At the PW91 level, NiAgAl2 [No. 160] shows a unit-cell volume (hexagonal axes, 12 atoms) of 180.4 Å³ and a volume per atom of 15.03 Å³.
According to PBE, B2 rubidium iodide has a unit-cell volume of 90.35 Å³ and a number of formula units Z of 1.
According to PBEsol, wurtzite ZnSe [P63mc] has a conventional cell volume (Z = 2) of 89.69 Å³.
According to r2SCAN, BaSrScSbO6 [No. 8] has a volume of the conventional unit cell of 270.0 Å³, a number of atoms in the cell of 20 and a volume per atom of 13.50 Å³.
At the PBE level, NbC (columbium carbide) [No. 194] shows a cell volume V (Z = 2) of 47.49 Å³ and a volume per atom of 11.87 Å³.
At the PBEsol level, MgCu2GeO4 [No. 82] shows a cell volume V (16 atoms) of 187.1 Å³ and a volume per atom of 11.70 Å³.
At the PBEsol level, ScPd2Sb [No. 139] shows a cell volume (8 atoms) of 138.1 Å³.
At the PET-OMAD-S (machine-learned potential) level, CaCuBi [No. 216] shows a volume of the unit cell of 285.1 Å³ and a number of atoms in the cell of 12.
At the GFN1-xTB (tight binding) level, In4AsP3 [No. 215] shows a unit cell volume of 215.4 Å³, a number of formula units Z of 1 and a volume per atom of 26.93 Å³.
At the PBEsol level, LuAlCO [No. 186] shows a unit cell volume (Z = 2) of 101.0 Å³.
According to r2SCAN, BaPb2F6 [No. 71] has a unit cell volume of 325.8 Å³ and a number of atoms in the cell of 18.
According to r2SCANh, β-tantalum oxide nitride [No. 14] has a cell volume of 127.2 Å³ and a number of atoms in the cell of 12.
At the r2SCAN+SOC level, TiNbN2 [No. 25] shows a unit-cell volume (Z = 1) of 41.18 Å³ and a volume per atom of 10.29 Å³.
According to MACE-MPA-0 (machine-learned potential), MgSc2O [No. 166] has a unit cell volume (hexagonal axes) of 206.3 Å³ and a number of atoms in the cell of 12.
At the PBE+D3(BJ) level, GaSb (gallium(III) antimonide) [No. 205] shows a volume of the conventional unit cell of 424.2 Å³ and a number of atoms in the cell of 16.
At the PET-OMat-S (machine-learned potential) level, Ni2Cu3 [Immm] shows a unit cell volume (10 atoms) of 112.9 Å³.